DFT results

Crystal  Space group  Method  Average volume per atom [Å^3/atom]
HgGaF₄  P1̄  r2SCAN  15.4